Simulation summary

With optPBE-vdW, we obtain for In2SnS5 [P1] a cell volume of 238.9 Å³ and a number of atoms in the cell of 8. With MS1, we obtain for Al5Bi2AsSe3 [Pmm2, orthorhombic] a cell volume of 314.5 Å³ and a number of formula units Z of 1. With PBEsol, we obtain for SrPbSe2 [P4/mmm, tetragonal] a cell volume of 116.5 Å³ and a number of formula units Z of 1. Calculations on Pd3PtCu4 [Im-3m, cubic] with r2SCAN yield a cell volume of 212.2 Å³ and a number of atoms in the cell of 16. With PBE+D3(BJ), we obtain for wurtzite aluminum arsenide a cell volume (4 atoms) of 91.29 Å³. Calculations on Fe2Bi2O7 [C2/m, monoclinic] with vdW-DF-cx yield a cell volume of 337.6 Å³ and a number of formula units Z of 2. Calculations on Hf2Zr [Immm, orthorhombic] with r2SCAN yield a cell volume of 268.2 Å³ and a number of atoms in the cell of 12. With r2SCAN, we obtain for HfTiMoNi [F-43m] a cell volume (16 atoms) of 250.3 Å³ and a volume per atom of 15.64 Å³. Calculations on MgPbCdZnTe4 [P2/m, monoclinic] with r2SCAN yield a cell volume of 231.8 Å³ and a number of formula units Z of 1. With HSE06, we obtain for γ-copper(I) bromide [F-43m, cubic] a cell volume (Z = 4) of 188.5 Å³. Calculations on YAu2Al2 [P4/nmm, tetragonal] with r2SCAN yield a cell volume of 194.6 Å³, a number of atoms in the cell of 10 and a volume per atom of 19.46 Å³. With PBE, we obtain for CaFeO2Cl [C2/m] a cell volume (Z = 4) of 330.4 Å³. With PBE, we obtain for MgSn5O6 [P3m1, trigonal] a cell volume of 247.6 Å³ and a number of atoms in the cell of 12. Calculations on Na2BeB2O5 [C2/c] with r2SCAN yield a cell volume of 410.8 Å³ and a number of formula units Z of 4. Calculations on Ba5PdPb2 [Fmmm] with r2SCAN yield a cell volume (Z = 8) of 2674 Å³. With PET-OMat-S (machine-learned potential), we obtain for CaHfCd6 [P4/mmm, tetragonal] a cell volume (Z = 1) of 185.1 Å³.